Q: What does PBEsol give for Sn2PbSiO8 (Imm2, #44)?
A: The m_h* (harmonic average over directions) is 1.465 m₀, the modulus of rigidity (Hill average) is 68.19 GPa, the Young's modulus (Voigt–Reuss–Hill average) is 182.4 GPa, the Poisson's ratio (Hill) is 0.337 and the speed of sound (longitudinal, polycrystalline) is 6.199 km/s.

Q: What does GLLB-SC give for SiSn (F-43m, #216)?
A: The m_h* (harmonic average over directions) is 0.114 m₀.

Task: estimate the rVV10 result for Ge4SF6 (R3, #146).
Answer: m_h* (harmonic average over directions) 1.241 m₀, modulus of rigidity (Hill average) 8.12 GPa, Young's modulus (Voigt–Reuss–Hill average) 21.56 GPa, c11 32.94 GPa and c12 16.65 GPa

Task: estimate the LDA result for LiCaTeI (R3m, #160) (remark: doubtful).
Answer: m_h* (harmonic average over directions) 1.605 m₀

Q: What does LDA give for Rb2NaLaF6 (I4/m, #87) (remark: doubtful)?
A: The m_h* (harmonic average over directions) is 7.186 m₀.

Q: What does TPSS give for Rb2AuCl (R-3m, #166)?
A: The m_h* (harmonic average over directions) is 2.929 m₀.

Task: estimate the r2SCAN+D3(BJ) result for W2MoS5Te (P3m1).
Answer: m_h* (harmonic average over directions) 0.979 m₀

Q: What does rVV10 give for C7H4Cl2O (P21) (remark: doubtful)?
A: The m_h* (harmonic average over directions) is 2.470 m₀.

Task: estimate the vdW-DF3-opt1 result for Rb2ScGaBr6 (R-3, #148) (remark: doubtful).
Answer: m_h* (harmonic average over directions) 0.819 m₀

Task: estimate the SG4 result for ZnMoO4 (I41/a, #88).
Answer: m_h* (harmonic average over directions) 3.286 m₀

Q: What does BEEF-vdW give for MgZn3S3Te (P3m1, #156)?
A: The m_h* (harmonic average over directions) is 0.305 m₀.

Task: estimate the r2SCAN result for CdZn3GeO6 (R3m, #160) (remark: doubtful: the gap is so narrow that the bands may be inverted).
Answer: m_h* (harmonic average over directions) 0.342 m₀